According to r2SCAN, ruthenium iridium oxide (RuIrO$_{4}$) (space group Cmmm, #65) has an energy above hull of 0.0 meV/atom, a cohesive energy of 5.21 eV/atom, a states at Fermi level of 0.35 per eV per atom, an unenhanced Sommerfeld coefficient of 4.86 mJ/(mol K²), a density of 9.39 g/cm³ and a formation energy with spin-orbit coupling of -1.098 eV/atom. At the r2SCAN level, MgPd6Sb2 (space group P-62m) shows an energy above hull of 62 meV/atom, a cohesive energy of 3.96 eV/atom, a states at Fermi level of 0.35 per eV per atom, an unenhanced Sommerfeld coefficient of 7.29 mJ/(mol K²), a density of 10.07 g/cm³ and a formation energy with spin-orbit coupling of -0.463 eV/atom. At the r2SCAN+rVV10 level, cesium silver magnesium bromide (Cs$_{3}$AgMg$_{2}$Br$_{9}$) (space group P$\bar{3}$m1, #164) shows an energy above hull of 60 meV/atom, a cohesive energy of 3.08 eV/atom, a states at Fermi level of 0.20 per eV per atom, an unenhanced Sommerfeld coefficient of 7.0 mJ/(mol K²) and a density of 4.54 g/cm³. According to r2SCAN, lanthanum iron germanide (La$_{12}$Fe$_{6}$Ge) (space group Im$\bar{3}$, #204) has an energy above hull of 191 meV/atom, a cohesive energy of 4.09 eV/atom, a states at Fermi level of 1.00 per eV per atom, an unenhanced Sommerfeld coefficient of 44.8 mJ/(mol K²) and a density of 6.43 g/cm³. At the r2SCAN level, the Zr-Zn-Al compound Zr$_{2}$Zn$_{2}$Al (space group P4/mbm, #127) shows an energy above hull of 41 meV/atom, a cohesive energy of 3.99 eV/atom, a states at Fermi level of 0.56 per eV per atom, an unenhanced Sommerfeld coefficient of 6.60 mJ/(mol K²) and a density of 6.24 g/cm³. According to r2SCAN, the Mo-Co-Rh compound Mo$_{5}$CoRh$_{6}$ (space group Immm, #71) has an energy above hull of 60 meV/atom, a cohesive energy of 5.59 eV/atom, a states at Fermi level of 0.64 per eV per atom, an unenhanced Sommerfeld coefficient of 18.0 mJ/(mol K²) and a density of 11.28 g/cm³. At the r2SCAN level, Sc5Ga2Sn (space group I4/mcm) shows an energy above hull of 0.0 meV/atom, a cohesive energy of 4.29 eV/atom, a states at Fermi level of 0.66 per eV per atom, an unenhanced Sommerfeld coefficient of 12.40 mJ/(mol K²), a density of 4.63 g/cm³ and a formation energy with spin-orbit coupling of -0.656 eV/atom. At the r2SCAN level, the Y-Pt-In compound Y$_{2}$Pt$_{2}$In$_{3}$ (space group C2/m, #12) shows an energy above hull of 76 meV/atom, a cohesive energy of 4.74 eV/atom, a states at Fermi level of 0.71 per eV per atom, an unenhanced Sommerfeld coefficient of 11.76 mJ/(mol K²), a density of 9.77 g/cm³ and a formation energy with spin-orbit coupling of -0.902 eV/atom. According to r2SCAN, ErFe6Sn6 (space group Cmcm) has an energy above hull of 62 meV/atom, a states at Fermi level of 0.39 per eV per atom, an unenhanced Sommerfeld coefficient of 12.0 mJ/(mol K²), a density of 8.92 g/cm³ and a net moment without 4f moments of 0.00 μB per formula unit. According to r2SCAN, the La-Mg-Rh-Pt compound La$_{2}$Mg$_{4}$RhPt (space group Amm2, #38) has an energy above hull of 0.0 meV/atom, a cohesive energy of 3.84 eV/atom, a states at Fermi level of 0.58 per eV per atom, an unenhanced Sommerfeld coefficient of 10.96 mJ/(mol K²), a density of 6.01 g/cm³ and a formation energy with spin-orbit coupling of -0.608 eV/atom. According to r2SCAN, the In-Ga-Sn compound In$_{4}$Ga$_{4}$Sn (space group I4/mmm, #139) has an energy above hull of 116 meV/atom, a cohesive energy of 2.57 eV/atom, a states at Fermi level of 0.36 per eV per atom, an unenhanced Sommerfeld coefficient of 7.56 mJ/(mol K²), a density of 6.92 g/cm³ and a formation energy with spin-orbit coupling of 0.117 eV/atom. At the r2SCAN level, NdIr2Si2 (space group I4/mmm) (remark: 4f levels left out) shows an energy above hull of 0.0 meV/atom, a states at Fermi level of 0.39 per eV per atom, an unenhanced Sommerfeld coefficient of 4.60 mJ/(mol K²), a density of 11.38 g/cm³ and a formation energy with spin-orbit coupling of -1.129 eV/atom. At the r2SCAN level, the Sc-Ti-Ir compound Sc$_{5}$TiIr$_{6}$ (space group Immm, #71) shows an energy above hull of 24 meV/atom, a cohesive energy of 6.70 eV/atom, a states at Fermi level of 0.59 per eV per atom, an unenhanced Sommerfeld coefficient of 16.6 mJ/(mol K²), a density of 12.08 g/cm³ and a formation energy with spin-orbit coupling of -1.053 eV/atom. At the r2SCAN level, copper palladium sulfide (Cu$_{5}$PdS$_{4}$) (space group Pmmn, #59) shows an energy above hull of 90 meV/atom, a cohesive energy of 3.74 eV/atom, a states at Fermi level of 0.48 per eV per atom, an unenhanced Sommerfeld coefficient of 11.4 mJ/(mol K²) and a density of 5.79 g/cm³. At the r2SCAN+rVV10 level, palladium gold telluride (PdAuTe$_{3}$) (space group P2$_{1}$/m, #11) shows an energy above hull of 112 meV/atom, a cohesive energy of 3.28 eV/atom, a states at Fermi level of 0.35 per eV per atom, an unenhanced Sommerfeld coefficient of 4.10 mJ/(mol K²), a density of 8.73 g/cm³ and a formation energy with spin-orbit coupling of -0.125 eV/atom. According to r2SCAN+rVV10, lanthanum gallium selenide (La$_{4}$GaSe$_{3}$) (space group Pm$\bar{3}$m, #221) has an energy above hull of 0.0 meV/atom, a cohesive energy of 5.41 eV/atom, a states at Fermi level of 0.29 per eV per atom, an unenhanced Sommerfeld coefficient of 5.36 mJ/(mol K²) and a density of 6.23 g/cm³.